| Compound | Symmetry | System | Method | Remark | Result |
|---|---|---|---|---|---|
| Fr2KBiF6 | Fm-3m | - | r²SCAN shifted to the HSE06 gap | - | RI (long-wavelength limit) 1.59; high-frequency dielectric constant ε<sub>∞</sub> 2.53; n(589 nm) 1.61; Abbe value 50; energy at which direct absorption first reaches 1 per micrometre 6.43 eV; calculated optical absorption onset relative to E<sub>g</sub> 0.20 eV |
| beta-MnSe | - | - | DFT-r2SCAN | - | average Mn vibrational frequency ω<sub>av</sub> 160 cm^-1; average Se vibrational frequency ω<sub>av</sub> 141 cm^-1 |
| HgCd<sub>2</sub>SSe<sub>2</sub> | P3m1 | - | N12 | - | min. optical phonon freq. at Γ (imag. as negative) 25.86 cm^-1 |
| Zn<sub>2</sub>Sb<sub>2</sub>S<sub>5</sub> | Pm | - | r²SCAN+rVV10 | - | total magnetic moment per atom 0.00 μ_B/atom |
| ThCr2Si2-type Co<sub>2</sub>TlS<sub>2</sub> | - | - | DFT-r2SCAN | - | electronic density of states at the Fermi level N(E<sub>F</sub>) 0.39 per eV per atom |
| Ni(111) on ZrN(110) (rock salt structure) | - | - | r²SCAN+rVV10 | - | work of separation W<sub>sep</sub> 3.52 J m⁻²; adhesion energy W<sub>ad</sub> (capped at twice the metal's surface energy) 3.52 J m⁻²; contact angle (CA) 65 °; equilibrium interfacial distance d<sub>0</sub> 2.07 angstrom |
| PtLuSi | Pnma | - | DFT-r2SCAN | - | V/N 17.7 Å³/atom |
| Ti<sub>4</sub>CrTe<sub>8</sub> | C2/m | - | r²SCAN+rVV10 | - | resistivity–mean free path product along the worst axis 136 ×10⁻¹⁶ Ω m²; current spin polarization 78 % |
| Sn<sub>2</sub>Ge<sub>3</sub>STe<sub>4</sub> | Cm | Ga-for-Ge substitution (6-fold site), site fraction 1/9 | DFT-PBEsol | doubtful: it relaxed to a cell whose proportions differ from the given one's by over 8% | substitution energy E<sub>sub</sub> -0.16 eV |
| GaZnSc | P-6m2 | - | DFT-r2SCAN | - | size of the Zn NMR quadrupolar coupling C<sub>Q</sub> 14.7 MHz; highest Zn NQR frequency 4.42 MHz; principal component of the electric field gradient at the gallium site 7.80 ×10²¹ V/m²; EFG asymmetry parameter η at the Ga site 0.00; size of the Ga NMR quadrupolar coupling C<sub>Q</sub> 32.2 MHz; highest Ga NQR frequency 16.1 MHz |
| Al<sub>2</sub>Ga<sub>2</sub>Zn<sub>15</sub>HgS<sub>16</sub>Cl<sub>12</sub> | P-4 | - | r²SCAN+rVV10 | - | incompressibility 32 GPa |
| Ga<sub>2</sub>CoMn<sub>3</sub>V<sub>2</sub> | R3m | - | DFT-r2SCAN | - | elastic shear modulus 54 GPa; Young's modulus 141 GPa |
| La5Y3O12 | I212121 | - | DFT-r2SCAN | - | 11 component of the elastic stiffness tensor in Voigt notation 180 GPa; 12 component of the elastic stiffness tensor in Voigt notation 98.0 GPa; 13 component of the elastic stiffness tensor in Voigt notation 100 GPa; 22 component of the elastic stiffness tensor in Voigt notation 177 GPa; 23 component of the elastic stiffness tensor in Voigt notation 98.7 GPa; 33 component of the elastic stiffness tensor in Voigt notation 184 GPa |
| Mn<sub>2</sub>ZrGe<sub>2</sub> | I4/mmm | - | DFT-r2SCAN | - | absorptive part of the interband relative permittivity at 3 eV 12; absorptive part of the interband relative permittivity at 5 eV 10 |
| Sc<sub>2</sub>GeTe | R-3m | - | DFT-HSE06 | - | calculated E<sub>gap</sub> with SO coupling 0.00 eV |
| VCuZn | Cmme | - | DFT-r2SCAN | - | average Bader volume of V 12.1 Å^3; average Bader volume of Cu 13.3 Å^3; average Bader volume of Zn 13.0 Å^3 |
| Ru<sub>4</sub>H<sub>3</sub>BC<sub>12</sub>O<sub>12</sub> | Cm | - | r²SCAN+rVV10 | - | m<sub>h</sub> at 6° to the (100) plane normal 32 m0; b-axis hole mass m<sub>h</sub>,b 39 m0 |
| rock salt BeO | - | - | derived from r²SCAN and from AFQMC on cohesion (with the RPA's size correction) | - | cohesive energy density from auxiliary-field quantum Monte Carlo 0.956 eV/Å³ |
| GeSiO4 | P3121 | - | DFT-r2SCAN | - | single-axis rms displacement u<sub>rms</sub> (Ge, 298 K) 0.078 angstrom; single-axis rms displacement u<sub>rms</sub> (Si, 298 K) 0.079 angstrom; single-axis rms displacement u<sub>rms</sub> (O, 298 K) 0.106 angstrom |
| InAuCa<sub>2</sub> | P4/mmm | - | rev-vdW-DF2 | without LO-TO splitting | highest-frequency Γ mode without LO–TO splitting 195 cm^-1 |
| CoTbH<sub>4</sub> | Cmcm | - | DFT-r2SCAN | - | enthalpy of formation -0.54 eV/atom |
| KB<sub>21</sub>H<sub>18</sub> | C2 | - | DFT-r2SCAN | - | Kurtz–Perry effective second-harmonic generation coefficient d<sub>KP</sub> 0.14 pm/V; d<sub>max</sub> for E(2ω) ∥ E(ω) 0.20 pm/V; Miller's rule coefficient Δ 0.018 pm/V |
| AlZn<sub>2</sub>MgBa | I-4m2 | - | DFT-r2SCAN | - | λ at the reflectance dip 690 nm; reflectivity at the bottom of the spectral dip 54 % |
| CrTa<sub>8</sub> | I4/mmm | - | DFT-PBEsol | - | mean density of states in a window of roughly ±0.2 eV centred on E<sub>F</sub> 1.260 states/eV per atom; Voigt–Reuss–Hill shear modulus 68.74 GPa; Hill Young's modulus E<sub>H</sub> 186.0 GPa; c<sub>11</sub> 306.0 GPa; c<sub>12</sub> 161.8 GPa; c<sub>13</sub> 163.3 GPa |